Formula	Symmetry	Functional	Result
Li2MgGe	Pmmn, no. 59	r2SCAN	unit cell volume 137.0 Å³; number of formula units Z 2
CoNi6Rh2	C2/m, no. 12	r2SCAN	unit cell volume (18 atoms) 205.4 Å³
MgAg2GeTe4	I-42m, no. 121	r2SCAN	unit cell volume 510.9 Å³; number of atoms in the cell 16; volume per atom 31.93 Å³
Mg2AgAuO4	Cmmm, no. 65	r2SCAN	unit cell volume 189.0 Å³; number of formula units Z 2
Sc5Si3	P63/mcm, no. 193	r2SCAN	unit cell volume 314.2 Å³; number of atoms in the cell 16
BaCdS2	Cmcm, no. 63	r2SCAN	unit cell volume 443.0 Å³; number of atoms in the cell 16; volume per atom 27.69 Å³
CoSi4O10	P4/ncc, no. 130	vdW-DF2	unit cell volume 803.3 Å³; number of formula units Z 4
MnPd5Cu6	Immm, no. 71	r2SCAN	unit cell volume 318.5 Å³; number of formula units Z 2; volume per atom 13.27 Å³
SrNb4O6	P4/mmm, no. 123	r2SCAN	unit cell volume (11 atoms) 140.9 Å³
KBiHf2S6	P4/mmm	MACE-MPA-0 (machine-learned potential)	unit cell volume (10 atoms) 246.0 Å³
K2PbSnO3	R3m, no. 160	HSE06	unit cell volume (hexagonal axes) 469.1 Å³; number of atoms in the cell 21
BaGa2As2	P21/c, no. 14	r2SCAN+rVV10	unit cell volume 509.4 Å³; number of formula units Z 4
ordered Ge0.625Si0.375	P3m1, no. 156	Tersoff (force field)	unit cell volume 172.8 Å³; number of atoms in the cell 8
Cs2Te5	C2/m, no. 12	r2SCAN+rVV10	unit cell volume (14 atoms) 582.7 Å³
Sc2HfAlN	P4/mmm	MS2	unit cell volume (Z = 1) 84.45 Å³
Li2NbSe2	P-4m2, no. 115	LDA	unit cell volume (5 atoms) 97.96 Å³
palmierite-type Ba3Nb2O8	-	MS2	unit cell volume (hexagonal axes, Z = 3) 681.8 Å³
Mg2Rh3Al	P-3m1, no. 164	r2SCAN	unit cell volume (Z = 1) 84.36 Å³
Ti2NbSb	Ama2, no. 40	SevenNet-0 (machine-learned potential)	unit cell volume (16 atoms) 290.5 Å³
RbNaF2	P4/nmm, no. 129	r2SCAN	unit cell volume 143.0 Å³; number of formula units Z 2
gadolinium vanadate	P4/nbm, no. 125	PBEsol	unit cell volume (Z = 2) 142.2 Å³
CsLiOsO4	I-4, no. 82	r2SCAN	unit cell volume 296.9 Å³; number of formula units Z 2; volume per atom 21.21 Å³
ordered Mg0.5Hg0.5Se	R3m, no. 160	PBEsol	unit cell volume (hexagonal axes) 330.5 Å³; number of atoms in the cell 12
Mo2ReS6	Cm, no. 8	r2SCAN+rVV10	unit cell volume (Z = 2) 323.6 Å³; volume per atom 17.98 Å³